Simulation summary

| Compound | Symmetry | Method | Remark | Result | observed |
|---|---|---|---|---|---|
| orthorhombic Sc2O3 | Amm2, No. 38 | DFT-r2SCAN | - | high-frequency dielectric constant ε∞ (r2SCAN) 3.82 | Sc2O3 (Ia-3): electronic permittivity 4 (from n squared) |
| orthorhombic YSc2Au | Immm, No. 71 | DFT-r2SCAN | - | Im ε_inter at ħω = 0.5 eV 71; Im ε_inter at ħω = 0.75 eV 47; Im ε_inter at ħω = 1 eV 27; Im ε_inter at ħω = 1.25 eV 21; Im ε_inter at ħω = 1.5 eV 19; Im ε_inter at ħω = 2 eV 15 | - |
| Al2SnO(BO3)2 | R32 | DFT-r2SCAN | - | static εr 10.5 | - |
| cubic Y3Bi5O12 | I-43m, No. 217 | DFT-r2SCAN | without LO-TO splitting | highest Γ-point phonon frequency 640 cm^-1 | - |